Simulation summary

At the r2SCAN+U level, RuCoCsF6 (space group P-1) shows a magnetisation of 0.16 T.
According to r2SCAN, Sc2Co3Ru (space group P63/mmc) has a magnetisation of 0.57 T and a spin polarisation at Fermi level of -50 %.
According to r2SCAN, GdAu2S4O16 (space group C2/m) has a magnetisation of 0.29 T.
According to r2SCAN+U, AlFeCoO4 (space group P41) has a magnetisation of 0.33 T. In the lab, AlFeCoO4 (spinel, Fd-3m) shows a saturation moment per atom of 0.133 μB (0 K).